1. intermetallic AgZn₆In (space group Pmm2): DFT (r2SCAN) volume of the conventional unit cell (8 atoms) 127.4 Å³
2. niobium osmium phosphide NbOsP (space group F4̄3m): MS2 conventional cell volume 199.3 Å³, number of atoms in the cell 12
3. cesium cadmium gold sulfide CsCdAuS₂ (space group Cmme): HSE06+D3 conventional cell volume 535.4 Å³, number of formula units Z 4
4. SnGe₂C₂ (space group R3m): PET-OMAD-S (machine-learned potential) unit cell volume (hexagonal axes, 30 atoms) 460.4 Å³, volume per atom 15.35 Å³
5. NaAuTe (space group P63/mmc): DFT-PBE unit cell volume 166.7 Å³, number of atoms in the cell 6
6. scandium aluminum nitride Sc₆Al₂N (space group Fm3̄m): DFT (r2SCAN) unit cell volume (Z = 4) 697.0 Å³
7. niobium tantalum silicide NbTa₃Si₂ (space group Fmm2): r2SCAN+SOC volume of the conventional unit cell (24 atoms) 385.7 Å³, volume per atom 16.07 Å³
8. AuCu3-type LaPd₃: r2SCAN0 volume of the conventional unit cell (4 atoms) 73.56 Å³, volume per atom 18.39 Å³
9. La₂Ag₂SiAl (space group P3m1): DFT-PBEsol cell volume V (6 atoms) 141.5 Å³, volume per atom 23.58 Å³
10. intermetallic Ti₂NbAu (space group P4/mmm): PET-MAD-S 1.6 (machine-learned potential) cell volume 67.68 Å³, number of atoms in the cell 4
11. half-Heusler TiPtGe: OFR2 unit cell volume (12 atoms) 207.8 Å³
12. lead magnesium tin telluride PbMgSn₂Te₄ (space group Cmmm): DFT-PBEsol unit cell volume (Z = 2) 485.5 Å³
13. gold indium tin antimonide Au₄InSn₂Sb (space group Pmm2): hybrid DFT (HSE06) conventional cell volume 175.3 Å³, number of formula units Z 1
14. tantalum niobium nitride TaNb₃N₄ (space group C2/m): PET-OMat-S (machine-learned potential) unit cell volume 176.7 Å³, number of atoms in the cell 16, volume per atom 11.04 Å³
15. niobium phosphide NbP (space group I4₁md): DFT (r2SCAN) volume of the unit cell 128.9 Å³, number of formula units Z 4
16. GeBiSb₃S₇ (space group P3m1): rVV10 volume of the unit cell 297.7 Å³, number of atoms in the cell 12, volume per atom 24.81 Å³